Computed values

BaAl2Te4 [Cccm]; PET-OMAD-S (machine-learned potential); bulk modulus: 22 GPa
SnRb₂O₂S [Cmcm]; DFT (r2SCAN); mean electron mass: 0.40 electron masses
Sn₃Ge₂SiN₈ [R3m], 6 GPa; DFT (r2SCAN); volume: 10.9 Å³ per atom
AuCsSe [Cmcm]; r²SCAN and r²SCAN+rVV10; electronic permittivity: 4.50; ionic permittivity: 2.68; refractive index: 2.12; birefringence: 0.475; reflectance below the gap: 0.129; electronic polarisability: 13.4 Å³ per formula unit
AlAgGeO₄ [I4̄], n-type conduction; HSE06 with spin–orbit coupling; highest power factor over relaxation time (300 K): 2.7 ×10¹⁰ W/(m K² s); highest power factor over relaxation time (600 K): 7.4 ×10¹⁰ W/(m K² s); highest power factor over relaxation time (900 K): 13 ×10¹⁰ W/(m K² s)
amorphous HfO2, Ge on Hf's site, mean over sites; hybrid DFT (HSE06) (remark: this method failed its lab check; a learned potential made the glass); transition level above valence band (0/-2): 3.41 eV; transition level below conduction band (0/-2): 2.20 eV
Pd₆TaHf [P6₃/mmc]; DFT (r2SCAN); states at the Fermi level per eV per atom of its element (Hf 5d): 0.17; states at the Fermi level per eV per atom of its element (Ta 5d): 1.17; states at the Fermi level per eV per atom of its element (Pd 4d): 0.10
SnCu₂SiH₁₂ [P1̄]; SevenNet-0 (machine-learned potential) (remark: without LO-TO splitting); top optical phonon: 2246 cm⁻¹
ZnHg₂Te₃ [Cc], (010) facet, slab thickness = 13.5 Å; DFT (r2SCAN); surface ionization energy: 5.14 eV
BiCuO2 [P21/m], electrons; HSE06 with spin–orbit coupling; Seebeck coefficient at 300 K (doping 1e+18 per cm³): -405 μV/K; Seebeck coefficient at 300 K (doping 1e+19 per cm³): -214 μV/K; Seebeck coefficient at 300 K (doping 1e+20 per cm³): -69 μV/K
MgS0.125Se0.875/InAs0.5625P0.4375 on CdS0.4375Se0.5625(110); HSE06 with spin–orbit coupling; hole barrier from the first layer into the second: -1.631 eV; calculated first layer's gap: 3.378 eV; calculated second layer's gap: 0.727 eV
Ga₂Y₄N [I4/mmm]; DFT (PBEsol); lowest optical phonon at the zone centre (negative if imaginary): 85.30 cm⁻¹
Ga₂Y₃Si₂ [C2/m]; DFT (r2SCAN); nearest neighbours (Ga–Si): 2.43 Å; nearest neighbours (Y–Si): 2.93 Å; nearest neighbours (Y–Ga): 2.99 Å
Al₂ScCON [R3̄m]; HSE06 with spin–orbit coupling; undoped conductivity over relaxation time (a, 600 K): 0.00052 ×10¹⁸ per Ω m s; undoped conductivity over relaxation time (a, 900 K): 0.027 ×10¹⁸ per Ω m s
defect chalcopyrite Ga₂HgSe₄ [I4̄]; DFT (r2SCAN); density: 5.95 g/cm³; energy above competing phases: -31 meV/atom; cohesive energy: 2.93 eV/atom [measured: density 6.185 g/cm³ (tetragonal, X-ray density)]
Zn₄Sc₅Mg [P4/mmm], (101) facet, slab thickness = 9.7 Å; DFT (r2SCAN); mean distance to the nearest neighbour: 2.859 Å; distance between the film's outermost nuclei: 9.063 Å; shortest distance between two atoms: 2.752 Å
InPdLa [P6̄2m]; DFT (r2SCAN); elastic constant (C11): 106 GPa; elastic constant (C12): 57.0 GPa; elastic constant (C13): 74.5 GPa; elastic constant (C33): 96.3 GPa; elastic constant (C44): 37.9 GPa
BaV6O11 [P63/mmc]; BLYP; elastic constant C33: 243 GPa; elastic constant C44: 83.0 GPa; elastic constant C66: 89.5 GPa
RhAg₂TlF₆ [R3̄]; DFT (r2SCAN); mean Bader basin volume (Tl): 26.3 Å³; mean Bader basin volume (Ag): 20.4 Å³; mean Bader basin volume (Rh): 11.7 Å³; mean Bader basin volume (F): 12.9 Å³
BiSc₈SbTe₆ [Fmm2], under uniaxial strain of +2% in the [010] direction; hybrid DFT (HSE06); calculated band gap: 0.00 eV
ZrHfO₄ [Pc], La–Sr defect pair (La_Hf–Sr_Hf), ordered alloy; hybrid DFT (HSE06) (remark: the host may rearrange around La_Hf–Sr_Hf(-1)); net spin moment (charge -1): 0 μB
P63/mmc LiO(0001) on P3221 SiO2(10-10); r²SCAN+rVV10 with HSE06 band edges; valence offset (film less substrate): 2.56 eV; conduction offset (film less substrate): -0.938 eV
ScLa₅ [P6̄2m]; DFT (r2SCAN); energy of formation: 0.05 eV per atom
Pt₃CeB [P4mm]; DFT (r2SCAN); nearest neighbours (Pt–B): 2.11 Å; nearest neighbours (Ce–Pt): 2.90 Å
GaPdNb [Fmm2]; hybrid DFT (HSE06); calculated band gap: 0.00 eV
BaGe₂P₂ [P4₂mc]; DFT (r2SCAN); mean Bader charge (Ba): 1.41 e; mean Bader charge (Ge): 0.33 e; mean Bader charge (P): -1.03 e
Zn₄Pt₂La [P4₂/mnm]; DFT (r2SCAN); unscreened plasma energy of free electrons: 4.66 eV; least unscreened plasma energy over polarisations: 4.30 eV; lowest plasmon: 12.13 eV; plasmonic quality −ε1/ε2 at 633 nm: 0.42; sunlight absorbed by an opaque piece: 39 %; daylight through a 10 nm film: 29 %
MnRbBr₃ [P6₃cm]; r²SCAN+U+rVV10; shear modulus: 6.6 GPa; Young's modulus: 17.7 GPa; Poisson ratio: 0.34; density: 4.11 g/cm³; hydrostatic bulk modulus: 19.0 GPa; universal anisotropy index: 2.4 [measured: MnRbBr3 (CsNiCl3 type, P63/mmc): density 4 g/cm³ (X-ray diffraction)]
InTi₂P₃O₁₂ [R3̄c]; r²SCAN+U shifted to the HSE06 gap; onset of direct absorption at 1 per μm: 2.97 eV; calculated onset above band gap: 0.06 eV; onset of direct absorption at 10 per μm: 3.02 eV; direct absorption at 589 nm: 0.00 per μm; efficiency of an ideal solar cell 0.5 μm thick by direct absorption: 4.4 %
AlFe₁₀Mn₄B₄ [P4̄m2]; DFT (r2SCAN); strain at the best match to MgO(001) that keeps its symmetry: 1.3 %; smallest cell that fits MgO(001) within 2%: 9 Å²; strain at the best simple match to MgO(001) that keeps its symmetry: 1.3 %; strain at the best simple match to MgO(001): 1.3 %
Co₂BaF₆ [P3̄1m]; DFT (r2SCAN); energy of formation: -2.88 eV per atom
GeIrO₃ [Pm]; DFT (r2SCAN); energy of formation: -1.29 eV per atom